## hexagonal BN, K substituting for B (KB)
DD-RSH-CAM results
zero-phonon energy for electron capture at a centre of charge 0: 3.66 eV
Franck–Condon relaxation energy on electron trapping by the 0 charge state: 1.04 eV
luminescence peak if a centre of charge 0 captures an electron radiatively: 2.61 eV
PL FWHM (300 K, electron capture, initial charge 0): 0.79 eV

## CuAlBr4 in P-42c, Ti on Al's site
r²SCAN+rVV10 with HSE06 band edges results
zero-phonon energy for electron capture at a centre of charge +1: 2.67 eV
Franck–Condon relaxation energy on electron trapping by the +1 charge state: 0.22 eV
average phonon energy for electron capture in charge state +1: 23 meV
lower bound on the Huang–Rhys factor S for electron capture in charge state +1: 9.6
classical barrier for electron capture by multiphonon emission at a center of charge +1: 6.66 eV
luminescence peak if a centre of charge +1 captures an electron radiatively: 2.45 eV